Computed values

- Cs<sub>2</sub>GeCl<sub>5</sub>I (space group I4mm), biaxial ε<sub>∥</sub> = -0.75%, (110) plane: r²SCAN total (electronic + ionic) dielectric constant 6